At the r2SCAN+rVV10 level, Bi6TeO12 (space group R-3, #148) shows an average self-force constant of Bi of 203 N/m, an average self-force constant of Te of 626 N/m and an average self-force constant of O of 151 N/m.
According to r2SCAN+rVV10, Sr3Al2As4 (space group C2/c, #15) has an average self-force constant of Sr of 70 N/m, an average self-force constant of Al of 135 N/m and an average self-force constant of As of 117 N/m.
According to DFT-r2SCAN, BeS (space group P63mc, #186) has an average self-force constant of Be of 148 N/m and an average self-force constant of S of 199 N/m.
At the DFT-r2SCAN level, Sm3(BO3)S3 (space group P-1, #2) shows an average self-force constant of Sm of 159 N/m, an average self-force constant of B of 614 N/m, an average self-force constant of O of 306 N/m and an average self-force constant of S of 111 N/m.
At the DFT-r2SCAN level, LiH2PO4 (space group Pna21, #33) shows an average self-force constant of Li of 76 N/m, an average self-force constant of H of 210 N/m, an average self-force constant of P of 1071 N/m and an average self-force constant of O of 422 N/m.
According to r2SCAN+rVV10, C6H4LiNO3 (space group C2/c, #15) has an average self-force constant of Li of 78 N/m, an average self-force constant of C of 814 N/m, an average self-force constant of O of 386 N/m, an average self-force constant of N of 820 N/m and an average self-force constant of H of 231 N/m.
According to r2SCAN+rVV10, RbAgThSe3 (space group Cmcm) has an average self-force constant of Rb of 27 N/m, an average self-force constant of Ag of 65 N/m, an average self-force constant of Th of 161 N/m and an average self-force constant of Se of 94 N/m.
At the DFT-r2SCAN level, Sn(AsO4)F (space group Pnma) shows an average self-force constant of Sn of 464 N/m, an average self-force constant of As of 804 N/m, an average self-force constant of O of 296 N/m and an average self-force constant of F of 126 N/m.
At the DFT-r2SCAN level, SbOF3 (space group P212121, #19) shows an average self-force constant of Sb of 689 N/m, an average self-force constant of O of 282 N/m and an average self-force constant of F of 160 N/m.
According to DFT-r2SCAN, CaMg2F6 (space group C2/m, #12) has an average self-force constant of Ca of 134 N/m, an average self-force constant of Mg of 215 N/m and an average self-force constant of F of 117 N/m.
At the DFT-r2SCAN level, L12 TiPd3 (space group Pm-3m, #221) shows an average self-force constant of Ti of 91 N/m and an average self-force constant of Pd of 153 N/m.
According to r2SCAN+rVV10, C6H6ClNO2 (space group P21/m) has an average self-force constant of C of 834 N/m, an average self-force constant of H of 226 N/m, an average self-force constant of O of 487 N/m, an average self-force constant of N of 902 N/m and an average self-force constant of Cl of 45 N/m.
According to DFT-r2SCAN, Zr3N4 (space group Fd-3m, #227) has an average self-force constant of Zr of 276 N/m and an average self-force constant of N of 205 N/m.
At the DFT-r2SCAN level, PrCu2Si2 (space group I4/mmm, #139) shows an average self-force constant of Pr of 139 N/m, an average self-force constant of Cu of 91 N/m and an average self-force constant of Si of 153 N/m.
According to DFT-r2SCAN, SrBiO2Br (space group Cmcm, #63) has an average self-force constant of Sr of 102 N/m, an average self-force constant of Bi of 256 N/m, an average self-force constant of O of 155 N/m and an average self-force constant of Br of 30 N/m.
According to DFT-r2SCAN, chalcomenite (CuSeO3·2H2O) has an average self-force constant of Cu of 216 N/m, an average self-force constant of H of 247 N/m, an average self-force constant of Se of 529 N/m and an average self-force constant of O of 357 N/m.
According to DFT-r2SCAN, Ge2B2O5 (space group P1, #1) has an average self-force constant of Ge of 174 N/m, an average self-force constant of B of 545 N/m and an average self-force constant of O of 342 N/m.
At the DFT-r2SCAN level, V5S8 (space group C2/m, #12) shows an average self-force constant of V of 170 N/m and an average self-force constant of S of 151 N/m.
At the DFT-r2SCAN level, Sr2InReO6 (space group P21/c) shows an average self-force constant of Sr of 101 N/m, an average self-force constant of In of 267 N/m, an average self-force constant of Re of 566 N/m and an average self-force constant of O of 166 N/m.
At the DFT-r2SCAN level, Li2ZnSiO4 (space group Pmn21) shows an average self-force constant of Li of 84 N/m, an average self-force constant of Zn of 185 N/m, an average self-force constant of Si of 726 N/m and an average self-force constant of O of 290 N/m.